Simulation summary

r²SCAN gives CuAuS4 (P2/c) an energy above the convex hull of 37 meV/atom, a cohesive energy of 3.29 eV/atom, a theoretical density of 5.65 g/cm3 and a spin-orbit-corrected formation energy per atom of -0.108 eV/atom.